DFT results

rVV10 run on Bi2Te3-type indium(III) telluride in No. 166, uniaxial [0001] strain of +2.4%, laterally clamped finished: lowest Γ-point phonon frequency excluding acoustic modes (imaginary reported as negative) = -31.17 cm^-1
r2SCAN+rVV10 run on K4CdBr6 in No. 167 finished: rms atomic displacement of potassium per Cartesian direction at 298 K = 0.173 angstrom, rms atomic displacement of cadmium per Cartesian direction at 298 K = 0.132 angstrom, rms atomic displacement of bromine per Cartesian direction at 298 K = 0.154 angstrom
r2SCAN+rVV10 run on ZrS2I2 in P-1 finished: pressure coefficient of the band gap dE_g/dP = -107 meV/GPa, computed dE_g/d ln V = 1.72 eV, computed change in the smallest direct energy gap per unit volumetric strain = 1.86 eV, B = 16.1 GPa
r2SCAN run on NiIr3Ga4 in I4/mmm finished: density of electronic states at εF = 0.28 per eV per atom
r2SCAN+U shifted to the HSE06 gap run on Na2CrSiO4(CO3) in No. 11 finished: refractive index n (λ → ∞) = 1.81, ε_inf = 3.27, refractive index at a wavelength of 589 nm = 1.95, long-wavelength birefringence = 0.178, double refraction for 589 nm light = 0.349, direct optical absorption onset E_onset at 1 μm⁻¹ = 2.52 eV
PBEsol+U+D3(BJ)-ATM run on zinc-blende ZnS in No. 216, +1% axial strain in the [001] direction finished: lowest Γ-point phonon frequency excluding acoustic modes (imaginary reported as negative) = 293.3 cm^-1, mean clamped-ion dielectric constant = 5.837, polarization-averaged long-wavelength refractive index = 2.416, optical anisotropy Δn (ne − no) = 0.011; vs experimental value: unstrained ZnS (sphalerite, F-43m): refractive index = 2.35 (at 589 nm); unstrained ZnS (wurtzite, P63mc): size of the birefringence = 0.02; unstrained ZnS (zincblende, F-43m): electronic permittivity = 5.07
r2SCAN run on YbHgF4 in No. 123 finished: formation energy from the elements = -3.0 eV atom⁻¹
PBEsol run on ordered GaAs0.6Sb0.4 in No. 44 finished: formation energy from the elements = -0.2 eV atom⁻¹
r2SCAN run on Al2GeSe in No. 122 finished: formation energy from the elements = -0.4 eV atom⁻¹
HSE06 run on C16H12N2S3 in No. 2 finished: computed band gap = 4.2 eV
SCAN+rVV10 run on MoMn2Al5 in No. 139, -4.5% axial strain in the [100] direction finished: computed band gap = 0.0 eV
r2SCAN run on HfCo3 in No. 221 finished: magnetic moment = 0.7 μB/atom; vs experimental value: HfCo3 (C15, Fd-3m): saturation moment per atom = 0.09 μB
mTASK run on PbZn7S7Se in P3m1 finished: computed minimum direct energy gap = 2.024 eV
r2SCAN+rVV10 run on SiAsS in No. 2, evaluated at temperature T = 600 K finished: κL,a = 3.3 W/m·K, LTC along the b-axis = 8.8 W/m·K, κL,c = 2.0 W/m·K
r2SCAN run on Sr4HgSi in Pmn21 finished: volume = 36 Å³/atom
r2SCAN+U run on FeV2O6 in No. 12, evaluated at temperature T = 600 K finished: median phonon mean free path for heat conduction = 2.1 nm, median velocity of the phonons responsible for heat conduction = 3.3 km s⁻¹, median lifetime of heat-carrying phonons = 0.73 ps
MACE-MPA-0 (machine-learned potential) run on PtNi3Ge4 in Pm, +3% uniaxial strain along [010] finished: volume = 15 Å³/atom
r2SCAN+U run on KLi2UBr6 in No. 15 finished: magnitude of the Li quadrupole coupling constant = 0.014 MHz, max. NQR freq. (Li) = 0.008 MHz
r2SCAN+rVV10 run on amorphous Si39Ge25S36 (remark: a learned potential made the glass; this method failed its lab check; its conductivities tend to be low) finished: Allen-Feldman thermal conductivity at 600 K = 0.333 W/m·K
r2SCAN run on YZnB5O10 in No. 14 finished: principal EFG component Vzz at the Y site = -12.5 ×10²¹ V/m², quadrupole asymmetry parameter for yttrium = 0.54, principal EFG component Vzz at the Zn site = 4.62 ×10²¹ V/m², quadrupole asymmetry parameter for zinc = 0.52, magnitude of the Zn quadrupole coupling constant = 13.6 MHz, max. NQR freq. (Zn) = 3.90 MHz
HSE06+D3 run on InSe in C2/m, +1% uniaxial strain along [100] finished: length of lattice vector a = 11.64 angstrom, b-axis length = 4.076 angstrom, c = 5.013 angstrom, D_calc = 5.759 g/cm^3, mean nearest-neighbor separation = 2.668 angstrom, shortest Se–neighbor distance in the first coordination shell = 2.668 angstrom; vs experimental value: unstrained InSe (phase not stated): density = 5.55 g/cm³
r2SCAN run on Ta2ZnGa2Al3 in No. 115 finished: volume = 15 Å³/atom
r2SCAN+U run on Fe10OF19 in No. 38 finished: electron effective mass along [100] = 11 m_e
HISS+SOC run on Ti2Te in No. 194 finished: density of electronic states g(E) within roughly 0.2 eV on either side of the Fermi level = 0.488 states/eV per atom
r2SCAN+SOC run on ordered Mg0.4Cd0.6Se in No. 119 finished: thermopower of the undoped material at 900 K assuming DOS-proportional scattering = -962 uV/K
r2SCAN run on ordered Sn2HgSe0.5STe1.5 in No. 6 finished: median optical transition energy E_med = 2.275 eV, energy of mixing ΔE_mix (reference states: Sn4Hg2S3Te3 and Sn4Hg2Se3Te3, both in space group Pm) = 2.331 meV/atom
HSE06 run on C7H9Cl3GaN in No. 2 finished: computed band gap = 4.8 eV
LDA run on MnAlSi in No. 107, Bi incorporated on the Si sublattice (Bi_Si), 1 in every 16 substituted finished: total spin moment ms of the cell = 0.980 μB, maximum spin magnetic moment on a single atom = 0.180 μB
r2SCAN+SOC run on CaAgSeF in No. 129, hole-type charge carriers finished: thermopower S with 1e+18 carriers/cm³ at 600 K = 697 uV/K, thermopower S with 1e+19 carriers/cm³ at 600 K = 500 uV/K, thermopower S with 1e+20 carriers/cm³ at 600 K = 307 uV/K, thermopower S with 1e+21 carriers/cm³ at 600 K = 137 uV/K
PBEsol run on Sr2Ir2GaGe in No. 99 finished: lowest Γ-point phonon frequency excluding acoustic modes (imaginary reported as negative) = 98.28 cm^-1, phonon-limited basal-plane resistivity at 300 K = 39.54 μΩ cm, phonon-limited resistivity along the c axis at 300 K = 28.57 μΩ cm, total EPC strength λ = 0.286, average distance an electron travels between collisions at 300 K = 6.364 nm
MEAM (force field) run on CoNi5 in No. 187 finished: incompressibility = 197 GPa
the study of a defect (r2SCAN+rVV10, against HSE06's band edges, with one trapped carrier's self-interaction removed) run on PrTeI in No. 59, C at an interstitial site (C_i) finished: mid-gap defect formation energy in the most favourable chemical-potential limit = 3.94 eV, formation energy of the interstitial with the Fermi level at midgap, referenced to the pure element = 3.94 eV